r2SCAN gives an orthorhombic Ta$_2$NbO$_7$F(100) slab in #65 (outermost layer 2 O, subsurface Ta$_2$NbO$_3$F, from the bulk band edges) a surface electron affinity of 5.3 eV. HSE06 predicts that a tetragonal arsenic anhydride(101) slab (outermost layer As, subsurface O and O, from the bulk band edges) has a surface electron affinity of 5.6 eV. HSE06 predicts that the (110) surface of NaYGeO4 in Pnma (ending in 2 O over GeO2, from the bulk band edges) has a surface electron affinity of 2.1 eV. HSE06 predicts that a tetragonal SrLaCoO$_4$(110) slab in #107 (outermost layer a half layer of O, subsurface SrLaCoO$_2$, from the bulk band edges) has a surface electron affinity of 3.7 eV. r2SCAN gives a monoclinic La$_4$N$_2$SSe$_2$(010) slab in #12 (4.0 Å thick film) a surface electron affinity of 1.8 eV. PBEsol gives an orthorhombic HfSn$_2$GeO$_8$(010) slab in #71 (10.0 Å thick film) a surface electron affinity of 6.0 eV. LDA predicts that a 2D form of rhombohedral ZrS$_2$ (zirconium disulphide) in #166 (2 monolayers) has a surface electron affinity of 5.8 eV. r2SCAN predicts that a 3R beta-cuprous thiocyanate(10$\bar{1}$0) slab in #160 (outermost layer CuSCN, subsurface CuSCN, from the bulk band edges) has a surface electron affinity of 2.6 eV. r2SCAN+SOC predicts that the (101) surface of SnGe2 in I41/amd (8.2 Å film, hydrogen-capped) has a surface electron affinity of 4.0 eV. LDA predicts that a 2D form of hexagonal ordered AgBr$_{0.5}$I$_{0.5}$ in #186 (1L) (remark: doubtful) has a surface electron affinity of 4.7 eV. HSE06 gives an alpha-manganese monotelluride(10$\bar{1}$0) slab in #194 (outermost layer Te, subsurface 2 Mn, from the bulk band edges) a surface electron affinity of 4.2 eV. optB88-vdW gives a monoclinic Ge$_5$Si(100) slab in #11 (H-terminated 13.8 Å slab) a surface electron affinity of 3.4 eV. HSE06 predicts that a monoclinic KBiO$_2$(010) slab in #15 (outermost layer K, subsurface Bi, from the bulk band edges) has a surface electron affinity of 1.6 eV. r2SCAN gives a cubic Zr$_3$SnO$_8$(111) slab in #215 (outermost layer 3 O, subsurface O, from the bulk band edges) a surface electron affinity of 2.6 eV.